Calculations on orthorhombic CuCrSnTe4 (space group No. 74) with r²SCAN+rVV10 yield a ΔE_f of -0.27 eV/atom.
Calculations on TaNb3O10 (space group Pm) with rSCAN yield a calculated energy band gap of 3.03 eV.
Calculations on orthorhombic ScTi2N3 (space group No. 71) with r2SCAN meta-GGA yield a ΔE_f of -2.01 eV/atom.
With r2SCAN meta-GGA, we obtain for monoclinic Mg2Ag3Ga8 (space group No. 12) an imaginary dielectric function ε_2 (interband only) at 0.5 eV of 131, an imaginary dielectric function ε_2 (interband only) at 0.75 eV of 83, an imaginary dielectric function ε_2 (interband only) at 1 eV of 67, an imaginary dielectric function ε_2 (interband only) at 1.25 eV of 55, an imaginary dielectric function ε_2 (interband only) at 1.5 eV of 39 and an imaginary dielectric function ε_2 (interband only) at 2 eV of 29.